{"formula": "Nb2TaC3", "sg": "P6_3/mmc", "xc": "GGA-PBEsol", "volume of the conventional unit cell [Å³]": 131.6, "number of formula units Z": 2, "volume per atom [Å³]": 10.97}
{"formula": "Be18CuBSe16S4", "sg": "P-42m", "xc": "HSE06 hybrid DFT", "unit cell volume (40 atoms) [Å³]": 658.0}
{"formula": "cubic potassium metatantalate", "xc": "DFT-LDA", "cell volume [Å³]": 61.46, "number of formula units Z": 1}
{"formula": "B2 CuPd", "xc": "r2SCAN meta-GGA", "cell volume [Å³]": 26.72, "number of formula units Z": 1, "volume per atom [Å³]": 13.36}